At the DFT (PBE) level, ScCoAs in Pnma shows a volume of the conventional unit cell of 181.6 Å³ and a number of formula units Z of 4.
At the DFT (r2SCAN) level, Al$_2$PbAs$_2$S in P6$_3$mc shows a volume of the conventional unit cell (12 atoms) of 291.8 Å³.